DFT results

Task: estimate the EAM (force field) result for Al3Ti2 (space group P4/m).
Answer: lowest q = 0 optical phonon frequency ν_opt (minus sign if imaginary) 123.3 cm⁻¹

Task: estimate the CHGNet 0.3.0 (machine-learned potential) result for Heusler ScCu2In (space group Fm-3m).
Answer: lowest q = 0 optical phonon frequency ν_opt (minus sign if imaginary) 41.10 cm⁻¹

Q: What does DFT (PBEsol) give for In2O3 (space group P63/mmc) (at 2 GPa)?
A: The lowest q = 0 optical phonon frequency ν_opt (minus sign if imaginary) is 66.78 cm⁻¹.

Q: What does DFT (PBEsol) give for NiNb4 (space group Fmmm) (at 8 GPa)?
A: The lowest q = 0 optical phonon frequency ν_opt (minus sign if imaginary) is 78.97 cm⁻¹.

Task: estimate the SG4 result for Cd2Zn2S3Te (space group R3m) (-3% biaxial strain in the (0001) plane).
Answer: lowest q = 0 optical phonon frequency ν_opt (minus sign if imaginary) 16.46 cm⁻¹

Task: estimate the BLYP result for ZrAgAl (space group P-6m2) (-0.75% uniaxial strain along [0001]).
Answer: lowest q = 0 optical phonon frequency ν_opt (minus sign if imaginary) 94.82 cm⁻¹

Q: What does HSE06 hybrid DFT give for Al4CuAg2Pt (space group P3m1)?
A: The lowest q = 0 optical phonon frequency ν_opt (minus sign if imaginary) is 27.26 cm⁻¹.

Q: What does DFT (PBEsol) give for Sb2Se5 (diantimony pentaselenide) (space group Fdd2)?
A: The lowest q = 0 optical phonon frequency ν_opt (minus sign if imaginary) is 10.64 cm⁻¹.

Task: estimate the r²SCAN+rVV10 result for TiReSSe3 (space group P3m1).
Answer: lowest q = 0 optical phonon frequency ν_opt (minus sign if imaginary) 29.87 cm⁻¹

Task: estimate the r2SCAN meta-GGA result for PbSnGe3Si3 (space group Pm) (-1% biaxial strain in the (001) plane).
Answer: lowest q = 0 optical phonon frequency ν_opt (minus sign if imaginary) 42.22 cm⁻¹

Q: What does r2SCAN meta-GGA give for C2Ge7Si3 (space group P3m1)?
A: The lowest q = 0 optical phonon frequency ν_opt (minus sign if imaginary) is 50.56 cm⁻¹.

Q: What does r2SCAN meta-GGA give for SnCdCu2S2Se2 (space group C2) (+1.5% biaxial strain in the (001) plane)?
A: The lowest q = 0 optical phonon frequency ν_opt (minus sign if imaginary) is 54.66 cm⁻¹.

Q: What does DFT (PBEsol) give for InAuPtLa (space group R3m)?
A: The lowest q = 0 optical phonon frequency ν_opt (minus sign if imaginary) is 46.67 cm⁻¹.

As measured, Ge2N2O (phase not stated) has a refractive index of 1.8 (film, GeO2 layer nitrided by long ammonia anneal).
Task: estimate the r2SCAN meta-GGA result for Ge2N2O (space group Cmc2_1).
Answer: lowest q = 0 optical phonon frequency ν_opt (minus sign if imaginary) 143.9 cm⁻¹, ⟨ε_∞⟩ 3.834 and static refractive index n(0) averaged over directions 1.958

Task: estimate the DFT (PBEsol) result for AcSCl (space group F-43m) (+1% biaxial strain in the (111) plane).
Answer: lowest q = 0 optical phonon frequency ν_opt (minus sign if imaginary) 153.3 cm⁻¹, ⟨ε_∞⟩ 4.840, static refractive index n(0) averaged over directions 2.200 and Δn (n_e − n_o) -0.002

Task: estimate the DFT (PBEsol) result for V3Ta2Ge (space group R-3m).
Answer: lowest q = 0 optical phonon frequency ν_opt (minus sign if imaginary) 135.6 cm⁻¹, phonon-limited basal-plane resistivity at 300 K 73.28 micro-ohm cm, phonon contribution to the c-axis resistivity at 300 K 61.33 micro-ohm cm, electron-phonon mass enhancement parameter λ 0.781 and electron MFP at 300 K 1.964 nm

Task: estimate the r2SCAN meta-GGA result for ScK2SbTe3S (space group Pm) (-1.2% uniaxial strain along [001]).
Answer: lowest q = 0 optical phonon frequency ν_opt (minus sign if imaginary) 49.11 cm⁻¹, ⟨ε_∞⟩ 8.364 and static refractive index n(0) averaged over directions 2.892

Q: What does r2SCAN meta-GGA give for Ta4NbTi (space group F-43m)?
A: The lowest q = 0 optical phonon frequency ν_opt (minus sign if imaginary) is 46.97 cm⁻¹.

Q: What does PET-OMat-S (machine-learned potential) give for Ir7Fe2 (space group P-31m) (remark: not the ground state)?
A: The lowest q = 0 optical phonon frequency ν_opt (minus sign if imaginary) is 80.11 cm⁻¹.

Q: What does r²SCAN+rVV10 give for NbZrSnSe6 (space group R3)?
A: The lowest q = 0 optical phonon frequency ν_opt (minus sign if imaginary) is 47.26 cm⁻¹.

Task: estimate the DFT (PBEsol) result for Pt2Ta (space group I4/mmm).
Answer: lowest q = 0 optical phonon frequency ν_opt (minus sign if imaginary) 111.8 cm⁻¹

Task: estimate the r2SCAN meta-GGA result for AlPt2La (space group R-3m).
Answer: lowest q = 0 optical phonon frequency ν_opt (minus sign if imaginary) 87.01 cm⁻¹

Q: What does PET-OMat-S (machine-learned potential) give for HfTi3CN3 (space group P4/mmm)?
A: The lowest q = 0 optical phonon frequency ν_opt (minus sign if imaginary) is 188.9 cm⁻¹.

Q: What does MACE-MPA-0 (machine-learned potential) give for BiRuSc2 (space group P4/mmm)?
A: The lowest q = 0 optical phonon frequency ν_opt (minus sign if imaginary) is 42.09 cm⁻¹.

Task: estimate the r²SCAN+D3(BJ) result for PdPtSe4 (space group C2/m) (-0.75% biaxial strain in the (100) plane).
Answer: lowest q = 0 optical phonon frequency ν_opt (minus sign if imaginary) 89.50 cm⁻¹

Task: estimate the PET-OMat-S (machine-learned potential) result for WScN3 (space group R3c).
Answer: lowest q = 0 optical phonon frequency ν_opt (minus sign if imaginary) 166.1 cm⁻¹

Q: What does r2SCAN meta-GGA give for Cu3AsS4 (space group P-43m) (+3% biaxial strain in the (111) plane) (remark: doubtful)?
A: The lowest q = 0 optical phonon frequency ν_opt (minus sign if imaginary) is 75.47 cm⁻¹.

Q: What does DFT (PBEsol) give for Zr4N (space group Cmmm)?
A: The lowest q = 0 optical phonon frequency ν_opt (minus sign if imaginary) is 34.01 cm⁻¹.

Q: What does GAM give for BaS2 (barium disulfide) (space group Immm) (+3.6% biaxial strain in the (010) plane, other dimensions held)?
A: The lowest q = 0 optical phonon frequency ν_opt (minus sign if imaginary) is 78.96 cm⁻¹.

Q: What does rev-vdW-DF2 give for KHSe (space group I4mm)?
A: The lowest q = 0 optical phonon frequency ν_opt (minus sign if imaginary) is -165.0 cm⁻¹.

Task: estimate the PET-OMat-S (machine-learned potential) result for LuInSe2 (space group R3m).
Answer: lowest q = 0 optical phonon frequency ν_opt (minus sign if imaginary) 39.96 cm⁻¹

Q: What does Stillinger-Weber (force field) give for greenockite (cadmium monosulfide) (-2.25% uniaxial strain along [1-100], other dimensions held)?
A: The lowest q = 0 optical phonon frequency ν_opt (minus sign if imaginary) is 96.82 cm⁻¹.